Calculated properties

Within r2SCAN+rVV10 with HSE06 band edges, a F-on-Te substitution (F_Te) in AgAlTeSe [I212121] is found to have a zero-phonon line for hole capture in charge state -1 of 1.10 eV, a relaxation energy for hole capture in charge state -1 of 0.28 eV, a mean phonon energy of the q → q + 1 hole-capture transition with q = -1 of 28 meV, a classical hole capture barrier (q = -1) of 0.59 eV, an emission peak energy for radiative hole capture in charge state -1 of 0.82 eV and an emission linewidth at 300 K for hole capture by the -1 charge state of 0.30 eV.
Within r2SCAN with HSE06 band edges, the Ga vacancy (V_Ga) in Sc3Ga5O12 [Ia-3d] (24d site (0.38, 0, 0.25)) is found to have a ZPL position for electron capture by a center of charge +1 of 3.08 eV and a classical nonradiative multiphonon (NMP) barrier for electron capture in charge state +1 of 0.00 eV.
Si on the N site (Si_N) in BaSiN2 [Cmce] (8f lattice site located at 0, 0.1, 0.42) was studied in r2SCAN with HSE06 band edges (remark: further charges may be stable), where its zero-phonon line for hole capture in charge state -1 equals 2.09 eV, its relaxation energy for hole capture in charge state -1 equals 0.45 eV, its mean phonon energy of the q → q + 1 hole-capture transition with q = -1 equals 72 meV, its lower-bound Huang-Rhys factor for capture of a hole by the defect with charge -1 equals 6.3, its classical hole capture barrier (q = -1) equals 1.48 eV and its emission peak energy for radiative hole capture in charge state -1 equals 1.64 eV.
Within r2SCAN+rVV10 with HSE06 band edges, a Br interstitial (Br_i) in praseodymium oxybromide [P4/nmm] is found to have a ZPL position for electron capture by a center of charge 0 of 3.39 eV, a lattice relaxation energy for electron capture by the 0 charge state of 1.14 eV, an avg. phonon energy (e⁻ capture at q = 0) of 24 meV, a classical nonradiative multiphonon (NMP) barrier for electron capture in charge state 0 of 1.12 eV, a vertical emission energy for radiative electron capture by the 0 state of 2.25 eV and an emission bandwidth at 300 K for electron capture by a center of charge 0 of 0.59 eV.